Computed values

cubic PdSb2(100)/cubic NiMnSb(100) junction
functional: r2SCAN+rVV10
work of separation per unit area: 2.07 J/m²
minimum distance across the interface d_min: 2.45 angstrom
Φ(PdSb2) − Φ(NiMnSb): 0.69 eV

cubic YNiSb(100)/tetragonal ThCl4(001) junction
functional: r2SCAN+rVV10
work of separation per unit area: 0.858 J/m²
minimum distance across the interface d_min: 2.21 angstrom
potential step due to the interface dipole: -0.246 eV

KSnBr3 (space group R3c)
functional: PET-OMat-S (machine-learned potential)
elastic tensor component C44: 6.98 GPa
highest Gamma-point phonon wavenumber of the calculated cell: 156.2 1/cm
Poisson's ratio from the Hill-averaged bulk and shear moduli: 0.147
polycrystalline longitudinal sound velocity: 1.905 km/s
transverse elastic wave velocity in the polycrystal: 1.225 km/s
elastic Debye temperature θ_D: 117.7 K

orthorhombic Pt2TiSn (space group No. 63)
functional: r²SCAN
electric field gradient V_zz at Ti: 3.56 ×10²¹ V/m²
titanium electric field gradient (EFG) asymmetry parameter: 0.71
modulus of the titanium nuclear quadrupole coupling e²Qq/h: 21.3 MHz
highest NQR transition frequency for Ti: 4.31 MHz
electric field gradient V_zz at Sn: 12.7 ×10²¹ V/m²
tin electric field gradient (EFG) asymmetry parameter: 0.93

1T-TaSe2 (space group P-3m1)
functional: r2SCAN+rVV10
closest Ta–Se contact distance: 2.59 angstrom

orthorhombic Pd3Bi2 (space group No. 72)
functional: r²SCAN
electric field gradient V_zz at Bi: 21.8 ×10²¹ V/m²
bismuth electric field gradient (EFG) asymmetry parameter: 0.36
modulus of the bismuth nuclear quadrupole coupling e²Qq/h: 223 MHz
highest NQR transition frequency for Bi: 36.7 MHz

rhombohedral CaAg2Au4Ga (space group No. 166)
functional: r²SCAN
width of the photon-energy range with hyperbolic dispersion: 0.00 eV
interband ε_2 averaged over 800–2500 nm: 48

monoclinic Zr4TaS10 (space group No. 12), 2D sheet, 1 layer
functional: r2SCAN+D3(BJ)
energy of cleavage: 0.37 J/m²